AgAuGa4 [P4/mmm] was studied in DFT-r2SCAN, where its elastic constant (C11) equals 102 GPa, its elastic constant (C12) equals 56.2 GPa, its elastic constant (C13) equals 71.7 GPa, its elastic constant (C33) equals 82.8 GPa, its elastic constant (C44) equals 21.7 GPa and its elastic constant (C66) equals 6.4 GPa.
Tl3I2Br [Immm] was studied in r2SCAN+rVV10, where its elastic constant (C11) equals 29.8 GPa, its elastic constant (C12) equals 4.8 GPa, its elastic constant (C13) equals 25.2 GPa, its elastic constant (C22) equals 48.0 GPa, its elastic constant (C23) equals 4.1 GPa and its elastic constant (C33) equals 28.7 GPa.
Within DFT-r2SCAN, Ba13Nb14O42 [P-1] is found to have an elastic constant (C11) of 331 GPa, an elastic constant (C12) of 122 GPa, an elastic constant (C13) of 108 GPa, an elastic constant (C22) of 318 GPa, an elastic constant (C23) of 120 GPa and an elastic constant (C33) of 332 GPa.
Within r2SCAN+rVV10, TcO3F [P2_1/c] is found to have an elastic constant (C46) of 1.1 GPa.
Within DFT-r2SCAN, Hf5ZnIn4 [P4/mmm] is found to have an elastic constant (C11) of 184 GPa, an elastic constant (C12) of 62.7 GPa, an elastic constant (C13) of 83.2 GPa, an elastic constant (C33) of 152 GPa, an elastic constant (C44) of 78.8 GPa and an elastic constant (C66) of 42.1 GPa.
C12H12AgN3O3S [P-1] was studied in r2SCAN+rVV10, where its elastic constant (C44) equals 3.9 GPa, its elastic constant (C55) equals 9.3 GPa, its elastic constant (C66) equals 6.1 GPa, its elastic constant (C14) equals -1.6 GPa, its elastic constant (C15) equals 4.6 GPa and its elastic constant (C16) equals 3.2 GPa.
LiAlS3O6Cl4 [Pnma] was studied in r2SCAN+rVV10, where its elastic constant (C11) equals 26.7 GPa, its elastic constant (C12) equals 4.1 GPa, its elastic constant (C13) equals 7.5 GPa, its elastic constant (C22) equals 27.7 GPa, its elastic constant (C23) equals 8.9 GPa and its elastic constant (C33) equals 18.5 GPa.
Within DFT-r2SCAN, TiFePd6 [P4/mmm] is found to have an elastic constant (C11) of 260 GPa, an elastic constant (C12) of 155 GPa, an elastic constant (C13) of 159 GPa, an elastic constant (C33) of 257 GPa, an elastic constant (C44) of 111 GPa and an elastic constant (C66) of 110 GPa.
Within DFT-r2SCAN, Co5RhIr4 [P-1] is found to have an elastic constant (C44) of 174 GPa, an elastic constant (C55) of 148 GPa, an elastic constant (C66) of 126 GPa, an elastic constant (C14) of 17.4 GPa, an elastic constant (C15) of 23.6 GPa and an elastic constant (C16) of -38.1 GPa.
Within DFT-r2SCAN, MgPtAl3 [P2_1/m] is found to have an elastic constant (C11) of 139 GPa, an elastic constant (C12) of 78.3 GPa, an elastic constant (C13) of 74.3 GPa, an elastic constant (C22) of 72.9 GPa, an elastic constant (C23) of 83.3 GPa and an elastic constant (C33) of 141 GPa.
Within DFT-r2SCAN, ZrAs2O7 [C2/c] is found to have an elastic constant (C46) of 20.2 GPa.
Ba2SrBiO6 [P2_1/c] was studied in DFT-r2SCAN, where its elastic constant (C44) equals 34.8 GPa, its elastic constant (C55) equals 32.1 GPa, its elastic constant (C66) equals 46.4 GPa, its elastic constant (C15) equals -3.9 GPa, its elastic constant (C25) equals 9.4 GPa and its elastic constant (C35) equals -8.1 GPa.
Within DFT-r2SCAN, TiPd6Sn [P4/mmm] is found to have an elastic constant (C11) of 257 GPa, an elastic constant (C12) of 142 GPa, an elastic constant (C13) of 143 GPa, an elastic constant (C33) of 250 GPa, an elastic constant (C44) of 89.3 GPa and an elastic constant (C66) of 92.8 GPa.
CoNi3Si4 [Pm] was studied in DFT-r2SCAN, where its elastic constant (C46) equals -2.3 GPa.
Ca2PtInO6 [P21/c] was studied in DFT-r2SCAN, where its elastic constant (C11) equals 224 GPa, its elastic constant (C12) equals 136 GPa, its elastic constant (C13) equals 105 GPa, its elastic constant (C22) equals 262 GPa, its elastic constant (C23) equals 114 GPa and its elastic constant (C33) equals 250 GPa.
Within DFT-r2SCAN, FeNi5Pd2 [I4/mmm] is found to have an elastic constant (C11) of 284 GPa, an elastic constant (C12) of 161 GPa, an elastic constant (C13) of 169 GPa, an elastic constant (C33) of 259 GPa, an elastic constant (C44) of 121 GPa and an elastic constant (C66) of 123 GPa.
Within DFT-r2SCAN, MgSe2O5 [Pbcn] is found to have an elastic constant (C44) of 36.0 GPa, an elastic constant (C55) of 55.6 GPa and an elastic constant (C66) of 40.6 GPa.
SrCrN2 [P2_1/c] was studied in DFT-r2SCAN, where its elastic constant (C11) equals 139 GPa, its elastic constant (C12) equals 64.2 GPa, its elastic constant (C13) equals 65.8 GPa, its elastic constant (C22) equals 133 GPa, its elastic constant (C23) equals 85.7 GPa and its elastic constant (C33) equals 126 GPa.
Within DFT-r2SCAN, AgPtF5 [C2/c] is found to have an elastic constant (C44) of 10.7 GPa, an elastic constant (C55) of 27.7 GPa, an elastic constant (C66) of 8.4 GPa, an elastic constant (C15) of 2.1 GPa, an elastic constant (C25) of -3.3 GPa and an elastic constant (C35) of 5.6 GPa.
Within DFT-r2SCAN, Pd4Ge [P-1] is found to have an elastic constant (C44) of 36.2 GPa, an elastic constant (C55) of 39.7 GPa, an elastic constant (C66) of 45.3 GPa, an elastic constant (C14) of 3.8 GPa, an elastic constant (C15) of -19.9 GPa and an elastic constant (C16) of 23.3 GPa.
Within DFT-r2SCAN, MnFeAlSi [Pmmm] is found to have an elastic constant (C44) of 170 GPa, an elastic constant (C55) of 89.2 GPa and an elastic constant (C66) of 91.7 GPa.
Within DFT-r2SCAN, Ca2Pt4Si3Sb [P-4m2] is found to have an elastic constant (C11) of 168 GPa, an elastic constant (C12) of 83.2 GPa, an elastic constant (C13) of 118 GPa, an elastic constant (C33) of 185 GPa, an elastic constant (C44) of 37.6 GPa and an elastic constant (C66) of 15.8 GPa.
Hf2CuZn3 [Pmm2] was studied in DFT-r2SCAN, where its elastic constant (C11) equals 164 GPa, its elastic constant (C12) equals 94.2 GPa, its elastic constant (C13) equals 91.7 GPa, its elastic constant (C22) equals 236 GPa, its elastic constant (C23) equals 68.0 GPa and its elastic constant (C33) equals 238 GPa.
InGaVF6 [P312] was studied in r2SCAN+U, where its elastic constant (C11) equals 78.3 GPa, its elastic constant (C12) equals 47.0 GPa, its elastic constant (C13) equals 26.4 GPa, its elastic constant (C33) equals 40.6 GPa, its elastic constant (C44) equals 10.1 GPa and its elastic constant (C15) equals 3.2 GPa.
CsRb2Au3Sb2 [R-3m] was studied in r2SCAN+rVV10, where its elastic constant (C11) equals 32.4 GPa, its elastic constant (C12) equals 13.5 GPa, its elastic constant (C13) equals 16.5 GPa, its elastic constant (C33) equals 46.1 GPa, its elastic constant (C44) equals 12.6 GPa and its elastic constant (C14) equals -4.2 GPa.
Within DFT-r2SCAN, Y3IrPd2Al3 [P-62m] is found to have an elastic constant (C11) of 139 GPa, an elastic constant (C12) of 79.3 GPa, an elastic constant (C13) of 89.7 GPa, an elastic constant (C33) of 165 GPa and an elastic constant (C44) of 44.2 GPa.
YV2B6 [P6/mmm] was studied in DFT-r2SCAN, where its elastic constant (C11) equals 547 GPa, its elastic constant (C12) equals 52.8 GPa, its elastic constant (C13) equals 85.2 GPa, its elastic constant (C33) equals 334 GPa and its elastic constant (C44) equals 167 GPa.
K3Gd(BH4)6 [P2_1/c] was studied in DFT-r2SCAN, where its elastic constant (C46) equals 0.4 GPa.
Within DFT-r2SCAN, La4GaSn3 [Pmm2] is found to have an elastic constant (C11) of 98.9 GPa, an elastic constant (C12) of 47.5 GPa, an elastic constant (C13) of 25.3 GPa, an elastic constant (C22) of 88.7 GPa, an elastic constant (C23) of 36.6 GPa and an elastic constant (C33) of 116 GPa.
Within DFT-r2SCAN, LaPt5Ga2 [Immm] is found to have an elastic constant (C44) of 46.4 GPa, an elastic constant (C55) of 85.3 GPa and an elastic constant (C66) of 47.9 GPa.
ZrAl2 [P6_3/mmc] was studied in DFT-r2SCAN, where its elastic constant (C11) equals 257 GPa, its elastic constant (C12) equals 47.6 GPa, its elastic constant (C13) equals 63.5 GPa, its elastic constant (C33) equals 233 GPa and its elastic constant (C44) equals 101 GPa.
Within DFT-r2SCAN, Cr2MnFeN [P4/mmm] is found to have an elastic constant (C11) of 305 GPa, an elastic constant (C12) of 83.9 GPa, an elastic constant (C13) of 48.2 GPa, an elastic constant (C33) of 279 GPa, an elastic constant (C44) of 91.7 GPa and an elastic constant (C66) of 127 GPa.